Computed values

InGaAs2(112) [zincblende (110)] with a Pt3Te4(0001) overlayer | r²SCAN+rVV10 | shortest distance across 2.85 Å | interface dipole 0.12 eV
Sb2SeBr in R-3m | r²SCAN+rVV10 | hole mass (in the ab plane) 0.27 m_e
KHfS2F in P21/m | DFT-HSE06 | calculated least direct gap 2.75 eV | calculated band gap with spin-orbit coupling 2.73 eV | calculated least direct gap with spin-orbit coupling 2.73 eV
K3U2NpO9 in P-3m1 | r²SCAN+U | formation energy -3.1 eV/atom
MgO4 in P2/m | DFT (LDA) (remark: without LO-TO splitting) | highest zone-center phonon 1539 cm-1
Ca2Rh2GeSi in P4mm | DFT-r2SCAN | interband ε2 (3 eV) 9.7 | interband ε2 (5 eV) 6.3
glassy Si0.56Ca0.44O1.56 | r²SCAN+rVV10 (remark: a learned potential made the glass) | harmonic heat capacity (100 K) 0.294 J/(g K) | harmonic heat capacity (150 K) 0.447 J/(g K) | harmonic heat capacity (200 K) 0.565 J/(g K) | harmonic heat capacity (250 K) 0.658 J/(g K) | harmonic heat capacity (300 K) 0.733 J/(g K) | harmonic heat capacity (400 K) 0.841 J/(g K)
Cu6AuZn12 in R-3 | DFT-r2SCAN | states at the Fermi level 0.23 per eV per atom
CaMg3SiN4 in I41/a, Si-on-Mg antisite defect, 16f site, fractional coordinates 0.03, 0.09, 0.56 | r²SCAN with HSE06 band edges (remark: further charges may be stable) | transition level above valence band (+2/+1) 3.20 eV | transition level below conduction band (+2/+1) 0.50 eV | transition level above valence band (+1/0) 3.49 eV | transition level below conduction band (+1/0) 0.21 eV
CaLaON in Pbcm | DFT-r2SCAN | electrons per atom (filled shells, N 2p) 4.1 | band centre from the valence band top (filled shells, N 2p) -1.34 eV
LaYS3 in Pnma | r²SCAN+rVV10 | mean Bader charge (La) 1.96 e | mean Bader charge (Y) 2.02 e | mean Bader charge (S) -1.33 e
attakolite (CaMnAl4SiO3(PO4)3(OH)5) | r²SCAN+U | energy above hull 0.0 meV/atom | density 3.27 g/cm³
BiCu7O12 in Im-3 | DFT-HSE06 | sizes of the largest moments within atomic spheres (Cu) 1.04 μB
Cs3K2LiSb2 in R-3m | r²SCAN+D4 | lowest optical phonon at the zone centre (negative if imaginary) 34.15 cm⁻¹ | mean electronic relative permittivity 5.870 | long-wavelength refractive index (mean over directions) 2.423
Y2Co3Al in P63/mmc | DFT-r2SCAN | states at the Fermi level 0.59 per eV per atom
RbCuUTe3 in Cmcm | r²SCAN+rVV10 | mean Bader basin volume (Rb) 28.5 Å³ | mean Bader basin volume (Cu) 16.4 Å³ | mean Bader basin volume (U) 22.3 Å³ | mean Bader basin volume (Te) 43.4 Å³